We ran PBEsol on PtCu2Zn3 in P4/mmm (on the lattice of PtAu2Zn3) and found that its lowest zone-center optical phonon frequency (negative if imaginary) is 49.01 cm⁻¹. When Y6SnGe2Se3 in C2/m is calculated with r²SCAN+rVV10, the free-carrier plasma frequency is 2.06 eV, the rms band velocity at the Fermi level is 5.07 ×10⁵ m/s, the product of resistivity and mean free path is 61.9 ×10⁻¹⁶ Ω m², the smallest principal plasma frequency is 1.92 eV, the largest principal value of ωp is 2.29 eV and the ρ0λ along the best axis is 53.4 ×10⁻¹⁶ Ω m². We ran r2SCAN on ScNbCo2Sb2 in Pmn21 and found that its Sb 5s PDOS per atom integrated over occupied states is 1.5, its Sb 5s-band center vs. VBM (occupied states) is -10.08 eV, its Sb 5p PDOS per atom integrated over occupied states is 3.7 and its Sb 5p-band center vs. VBM (occupied states) is -3.54 eV. We ran r²SCAN+rVV10 with HSE06 band edges on Pnnm CuSe2(010)/P-3m1 MgI2(0001) (remark: this method failed a lab check: a barrier's change between two metals on one substrate) and found that its barrier height ΦBn is 2.55 eV and its barrier height ΦBp is 1.59 eV. When the (001) face of tetragonal TaW7 in No. 123 (terminated by 2 W, with 2 W and 2 W beneath and, on the other side, TaW-terminated, with 2 W beneath) is calculated with r2SCAN, the mean surface energy γ is 4.34 J/m2 and the directionally averaged mean tensile surface stress f is 3.3 N/m. When rhombohedral Cs4Bi2MnCl12 in No. 166 is calculated with r²SCAN+U+rVV10, the average electron effective mass is 0.80 m0. We ran BEEF-vdW on rhombohedral SrLa2Pd9 in No. 166 (pressure: 8 GPa) and found that its density of states within about 0.4 eV of the Fermi energy is 0.515 states/eV per atom. We ran PBEsol on tetragonal Mn3Pt4Cu in No. 123 (remark: not the ground state) and found that its B0 is 172 GPa. When rhombohedral ordered Sc0.25In0.5Al0.25N in No. 166 ((0001) in-plane biaxial strain of +2.4%) is calculated with PBEsol, the unit-cell edge length a is 3.239 Å, the unit cell dimension c is 30.50 Å, the density ρ is 6.428 g/cm³, the mean nearest-neighbour (NN) spacing is 2.230 Å, the shortest center-to-vertex distance in the Sc coordination polyhedron is 2.239 Å and the maximum distance from Sc to its first-shell neighbors is 2.239 Å. When monoclinic C16H12CdN6O4 in No. 15 is calculated with HSE06, the theoretical band-gap energy is 3.14 eV. When tetragonal Y2Pt4Ga3Sn in No. 115 is calculated with r2SCAN, the ρλ figure of merit along the worst transport axis is 28.9 ×10⁻¹⁶ Ω m². We ran r²SCAN+rVV10 on triclinic C10H24Br6Ga2P2 in No. 2 and found that its formation enthalpy is -0.35 eV per atom. When ruthenium-99 Mössbauer spectra of orthorhombic MgRu2Ge in No. 63 is calculated with r2SCAN, the Ru Mössbauer isomer shift with respect to ruthenium metal is -0.46 mm/s, the quadrupole coupling eQV_zz at the Ru site is 0.13 mm/s, the main component Vzz of the EFG tensor at Ru is 1.65 ×10²¹ V/m² and the η of the EFG at Ru is 0.66. We ran r²SCAN+rVV10 on rhombohedral GaSiTe in No. 166 (calculated at 300 K) and found that its percentage ratio of third-order to harmonic forces under classical thermal sampling is 16, its percentage contribution of four-phonon processes to the scattering of heat-carrying phonons is 16 and its percentage contribution of tunneling to thermal conductivity is 0.00. When orthorhombic La3TaO7 in No. 20 is calculated with SevenNet-l3i5 (machine-learned potential) (remark: without LO-TO splitting), the highest phonon wavenumber at q = 0 (without LO–TO splitting) is 787 cm⁻¹. We ran HSEsol on calcite-type FeBO3 in R-3c and found that its unit-cell edge length a is 4.591 Å and its unit cell dimension c is 14.350 Å. In the lab, it shows a = 4.626, c = 14.496 Å (calcite structure). We ran r2SCAN on tetragonal YNiGa5 in No. 123 and found that its λep is 0.48, its percentage of the electron-phonon coupling constant λ from the three lowest branches is 31 %, its superconducting Tc is 0.82 K, its anisotropic superconducting transition temperature is 0.86 K, its McMillan superconducting critical temperature is 0.94 K and its Allen–Dynes Tc is 0.96 K. When tetragonal Sc2PdCu2 in No. 139 is calculated with r2SCAN, the shear modulus G is 44.6 GPa, the tensile modulus is 119 GPa, the Poisson coefficient is 0.33, the density ρ is 6.68 g/cm³, the modulus of hydrostatic compression is 116 GPa and the universal anisotropy index (5G_V/GR + KV/KR − 6) is 0.48. When orthorhombic Gd3Sn7 in No. 65 is calculated with r2SCAN, the unscreened intraband plasma energy is 3.64 eV, the smallest principal Drude plasma energy ħω_p is 2.42 eV, the lowest plasmon energy is 14.52 eV, the Q_LSP (−ε′/ε″) at 633 nm is 0.25, the solar absorptance at zero transmittance is 34 % and the daylight transmittance of a 10 nm film is 18 %. We ran LDA on α-lead(II) oxide in No. 129 (remark: without LO-TO splitting) and found that its highest phonon wavenumber at q = 0 (without LO–TO splitting) is 425 cm⁻¹. We ran r2SCAN on Sr6Ca2La in P-1 and found that its density ρ is 2.70 g/cm³. When monoclinic Y6GeBi2Te3 in No. 12 is calculated with r²SCAN+rVV10, the N(EF) is 0.33 per eV per atom. We ran r²SCAN+rVV10 on monoclinic AgGaP2S6 in No. 5 and found that its hole effective mass along [010] is 0.56 m0, its hole mass 10° off [101] is 1.1 m0 and its hole mass 3° off [10−1] is 5.0 m0. We ran HSE06 on orthorhombic Ba3Sr4O7 in No. 71 (-1.2% [001] uniaxial strain) and found that its theoretical lowest direct bandgap is 3.882 eV. We ran r2SCAN on the (111) face of cubic Pd2MnIn in No. 225 (Mn-terminated, with Pd beneath and, on the other side, Pd-terminated, with In beneath) and found that its mean surface energy γ is 1.40 J/m2 and its directionally averaged mean tensile surface stress f is 0.6 N/m. We ran r²SCAN+rVV10 with HSE06 band edges on P2/c ScNbO4(010) on R-3c IrF3(10-11) and found that its VBO (ScNbO4 − IrF3) is -1.40 eV and its CBO (ScNbO4 − IrF3) is 0.51 eV. We ran HSE06 on rhombohedral CoReF6 in No. 148 and found that its theoretical band-gap energy is 3.97 eV. We ran r2SCAN on Ti6Mn5In in Immm and found that its density ρ is 6.01 g/cm³. When C38-type manganese aluminum germanide ((110) in-plane biaxial strain of -1%) is calculated with PBEsol, the lowest zone-center optical phonon frequency (negative if imaginary) is 125.7 cm⁻¹. We ran r2SCAN on orthorhombic CuMgO2 in No. 67 and found that its hydrostatic pressure coefficient of the energy gap is -12.7 meV/GPa, its theoretical band gap volume deformation potential is 2.00 eV, its theoretical logarithmic volume derivative of the minimum direct bandgap is 1.80 eV, its normalized volume derivative of the magnetic moment, (V/M)(dM/dV) is 0.07 and its modulus of hydrostatic compression is 157 GPa. When tetragonal CsGdSe4 in No. 125 is calculated with r²SCAN+rVV10, the m* of holes parallel to the (001) plane is 0.35 m0. We ran Boltzmann equation in PET-MAD, on a structure that the potential relaxed and DFT didn't on tetragonal AgHg2GaTe4 in No. 121 (temperature: 300) and found that its mean ratio of phonon linewidth to phonon frequency at 300 K from the Boltzmann equation with MLIP force constants is 8.04 %.